Simulation summary

Calculations on trigonal KMgAsI6 [P312] with r2SCAN + spin-orbit coupling yield a r2SCAN gap with the coupling of 2.40 eV. With r2SCAN with HSE06 band edges, we obtain for a substitutional titanium impurity at the aluminum site in monoclinic SrAl4O7 (strontium dialuminate) [C2/c] (8f site at (0.17, 0.09, 0.79)) a unpaired electrons (charge +1) of 0.00 and a unpaired electrons (charge 0) of 1. With DFT (r2SCAN), we obtain for tetragonal Cs4UO2(PO4)2 [P4_2/nmc] a field gradient Vzz (Cs) of 4.64 ×10²¹ V/m², a field gradient's asymmetry (Cs) of 0.07, a quadrupole coupling size (Cs) of 0.385 MHz, a highest NQR line (Cs) of 0.082 MHz, a field gradient Vzz (U) of 83.0 ×10²¹ V/m² and a field gradient's asymmetry (U) of 0.00. Calculations on MgCdZn2Te4 [I-42m] with HSEsol yield a calculated band gap of 2.16 eV. With r2SCAN shifted to the HSE06 gap + spin-orbit coupling, we obtain for monoclinic AuInZrTe3 [P2_1/m] a calculated onset above band gap of 0.16 eV, an onset of direct absorption at 10 per μm of 1.27 eV, a direct absorption at 589 nm of 38 per μm and an efficiency of an ideal solar cell 0.5 μm thick by direct absorption of 2.2 %. Calculations on rhombohedral AgIn2F7 [R-3m] with DFT (PBEsol) yield a volume of 13.3 Å³/atom. With DFT (r2SCAN), we obtain for FePd3 [P63/mmc] a unscreened plasma energy of free electrons of 4.81 eV, a least unscreened plasma energy over polarisations of 4.36 eV, a lowest plasmon of 8.06 eV, a plasmonic quality −ε1/ε2 at 633 nm of 0.30, a sunlight absorbed by an opaque piece of 34 % and a daylight through a 10 nm film of 15 %. Calculations on tetragonal RbLiS [P4/nmm] with DFT (r2SCAN) (remark: without LO-TO splitting) yield a highest zone-center phonon of 393 cm-1. With r2SCAN+rVV10, we obtain for the Bi2O2Se(103)/SnNb2O6(11-1) interface a work of separation of 0.91 J/m², a shortest distance across of 2.05 Å and an interface dipole of -0.83 eV. With DFT (r2SCAN), we obtain for a substitutional fluorine impurity at the oxygen site in a-InGaZnO (atomic ratio In:Ga:Zn:O = 14.3:14.3:14.3:57.1) (arithmetic mean over sites, Fermi level at EV, with respect to molecular F2 and molecular O2) (remark: the same calculation in HSE06 failed its lab check; a learned potential made the glass; only 2 of 6 sites gave a value) a formation energy (charge -1) of 2.08 eV. Calculations on HfZr3C2N2 [Pmmm] with DFT (r2SCAN) yield a density of 8.427 g/cm³, a mean distance to the nearest neighbour of 2.308 Å, a lattice constant a of 3.274 Å, a lattice constant b of 4.635 Å, a lattice constant c of 6.548 Å and a mean distance from the Zr site to its 6 nearest neighbours of 2.320 Å. In experiments on TlBr (Pm-3m), the formation enthalpy is -0.891 eV/atom (298 K). With r2SCAN+rVV10, we obtain for TlBr [Cmcm] a formation energy of -0.94 eV/atom.